L21 Co2MnSn
functional: DFT (r2SCAN)
imaginary part of the interband dielectric function at 0.5 eV: 7.4
imaginary part of the interband dielectric function at 0.75 eV: 6.6
imaginary part of the interband dielectric function at 1 eV: 7.7
imaginary part of the interband dielectric function at 1.25 eV: 7.7
imaginary part of the interband dielectric function at 1.5 eV: 6.9
imaginary part of the interband dielectric function at 2 eV: 13